Compound	Symmetry	Functional	Result
Hf6N	No. 163	r²SCAN	energy above the hull (EAH) 0.0 meV/atom; E_coh 6.75 eV/atom; N(EF) 0.65 per eV per atom; band value of the electronic specific heat coefficient 10.71 mJ/(mol K²); mass density 13.15 g/cc; heat of formation with spin-orbit effects included -0.612 eV/atom
Mg2PtAg	No. 225	r²SCAN	energy above the hull (EAH) 0.0 meV/atom; E_coh 3.58 eV/atom; N(EF) 0.30 per eV per atom; band value of the electronic specific heat coefficient 2.84 mJ/(mol K²); mass density 8.81 g/cc; heat of formation with spin-orbit effects included -0.560 eV/atom
Ba2In2Al	No. 12	r²SCAN	energy above the hull (EAH) 24 meV/atom; E_coh 2.99 eV/atom; N(EF) 0.44 per eV per atom; band value of the electronic specific heat coefficient 5.15 mJ/(mol K²); mass density 5.03 g/cc
BaCrN3	No. 11	r²SCAN	energy above the hull (EAH) 50 meV/atom; E_coh 4.74 eV/atom; N(EF) 0.11 per eV per atom; band value of the electronic specific heat coefficient 1.35 mJ/(mol K²); mass density 5.12 g/cc
V5Se2S2	No. 12	r²SCAN	energy above the hull (EAH) 83 meV/atom; E_coh 4.79 eV/atom; N(EF) 0.06 per eV per atom; band value of the electronic specific heat coefficient 1.35 mJ/(mol K²); mass density 5.22 g/cc
BiIn2UO8	Cmmm	r²SCAN	energy above the hull (EAH) 63 meV/atom; E_coh 5.02 eV/atom; N(EF) 0.10 per eV per atom; band value of the electronic specific heat coefficient 2.8 mJ/(mol K²); mass density 7.99 g/cc; heat of formation with spin-orbit effects included -2.064 eV/atom
RuSn2	No. 140	r²SCAN	energy above the hull (EAH) 68 meV/atom; E_coh 4.37 eV/atom; N(EF) 0.57 per eV per atom; band value of the electronic specific heat coefficient 4.05 mJ/(mol K²); mass density 9.57 g/cc; heat of formation with spin-orbit effects included -0.088 eV/atom
Mn3Rh3Pt2	No. 65	r²SCAN	energy above the hull (EAH) 49 meV/atom; E_coh 5.12 eV/atom; N(EF) 0.71 per eV per atom; band value of the electronic specific heat coefficient 13.36 mJ/(mol K²); mass density 12.63 g/cc; heat of formation with spin-orbit effects included -0.441 eV/atom
MgZn12Ga6	No. 148	r²SCAN	energy above the hull (EAH) 91 meV/atom; E_coh 1.85 eV/atom; N(EF) 0.28 per eV per atom; band value of the electronic specific heat coefficient 12.3 mJ/(mol K²); mass density 6.87 g/cc
Pd4PtAu4	I4/mmm	r²SCAN	energy above the hull (EAH) 34 meV/atom; E_coh 4.04 eV/atom; N(EF) 0.54 per eV per atom; band value of the electronic specific heat coefficient 11.43 mJ/(mol K²); mass density 16.18 g/cc; heat of formation with spin-orbit effects included -0.075 eV/atom
Ti2Co2Au	No. 127	r²SCAN	energy above the hull (EAH) 83 meV/atom; E_coh 4.76 eV/atom; N(EF) 0.60 per eV per atom; band value of the electronic specific heat coefficient 7.05 mJ/(mol K²); mass density 9.92 g/cc; heat of formation with spin-orbit effects included -0.324 eV/atom
BaAu11Al	No. 12	r²SCAN	energy above the hull (EAH) 11 meV/atom; E_coh 3.63 eV/atom; N(EF) 0.26 per eV per atom; band value of the electronic specific heat coefficient 7.9 mJ/(mol K²); mass density 15.27 g/cc; heat of formation with spin-orbit effects included -0.297 eV/atom
KHg2F8	No. 2	r²SCAN	energy above the hull (EAH) 7 meV/atom; E_coh 2.34 eV/atom; N(EF) 0.35 per eV per atom; band value of the electronic specific heat coefficient 9.0 mJ/(mol K²); mass density 5.93 g/cc; heat of formation with spin-orbit effects included -1.554 eV/atom
PtCu6Au	No. 123	r²SCAN	energy above the hull (EAH) 0.0 meV/atom; E_coh 4.17 eV/atom; N(EF) 0.23 per eV per atom; band value of the electronic specific heat coefficient 4.32 mJ/(mol K²); mass density 12.6 g/cc; heat of formation with spin-orbit effects included -0.114 eV/atom
Sr2Pd2ZnGa	No. 72	r²SCAN	energy above the hull (EAH) 74 meV/atom; E_coh 3.26 eV/atom; N(EF) 0.54 per eV per atom; band value of the electronic specific heat coefficient 7.62 mJ/(mol K²); mass density 6.06 g/cc
RbAgCrBr6	No. 149	r2SCAN+U+rVV10	energy above the hull (EAH) 96 meV/atom; N(EF) 0.90 per eV per atom; band value of the electronic specific heat coefficient 18.99 mJ/(mol K²); mass density 4.04 g/cc